formula	space group	case	theory	surface ionization potential [eV]
C20H32CdN4O6S2(1 1 0) slab	P-1	OH2 termination above OH2 and CH, from the bulk band edges	r2SCAN+rVV10	6.00
RbLi6(BO3)2F(0 3 1) slab	Pnma	0.5 F (out of Li2B2O2F) termination above half a layer of Rb, 0.5 Li (out of 2 Li), 1.5 Li (out of 2 Li), half a layer of Rb, O, LiO, O, Li2B2O2F0.5 (out of Li2B2O2F) and LiO, from the bulk band edges	hybrid DFT (HSE06)	6.09
vanadium molybdenum oxide V2MoO8	C2/m	(2 0 1) surface plane, half a layer of MoO termination above O, from the bulk band edges	hybrid DFT (HSE06)	7.47
strontium calcium titanium oxide SrCaTi2O6	Pmc21	(0 1 0) surface plane, 2 O termination above O, from the bulk band edges	hybrid DFT (HSE06)	7.05
thallium yttrium telluride TlYTe2	R-3m	(0001) surface plane	r2SCAN+rVV10	3.87
Cu2HgGeSeS3(1 1 0) slab	Cm	half a layer of Hg termination above S, from the bulk band edges	hybrid DFT (HSE06)	5.59
K2PdS8O26(0 0 1) slab	P-1	O termination above O and K, from the bulk band edges	DFT (r2SCAN)	6.88
aluminum tungsten oxide AlWO4	Cmmm	(1 1 1) surface plane, 2 O termination above AlW, from the bulk band edges	hybrid DFT (HSE06)	5.42